DFT results

Task: estimate the r²SCAN shifted to the HSE06 gap result for K<sub>2</sub>PbF<sub>6</sub> in P-3m1.
Answer: ordinary-ray index of refraction at a wavelength of 589 nm 1.54 and index of refraction along c at a wavelength of 589 nm 1.50

Q: What does LDA+U give for AgCuAl<sub>2</sub>O<sub>4</sub> in P-6m2?
A: The min. optical phonon freq. at Γ (imag. as negative) is 59.39 cm^-1, the mean high-frequency relative permittivity is 5.362, the n<sub>avg</sub> (long-wavelength limit, mean over directions) is 2.316 and the birefringence (n<sub>e</sub> − n<sub>o</sub>) is -0.163.

Q: What does r²SCAN give for MnCu4Zn5 in P4/mmm?
A: The bulk modulus is 123 GPa.

Q: What does r²SCAN give for NbNiPt14 in P4/mmm?
A: The E<sub>f</sub> is -0.22 eV atom⁻¹.